First-principles data

In experiments on In2Se3 (phase not stated), the electronic permittivity is 9.53. r²SCAN and r²SCAN+rVV10 gives In$_{2}$Se$_{3}$ in Cc an electronic permittivity of 7.01, an ionic permittivity of 4.29, a refractive index of 2.65, a birefringence of 0.067, a reflectance below the gap of 0.204 and an electronic polarisability of 23.2 Å³ per formula unit.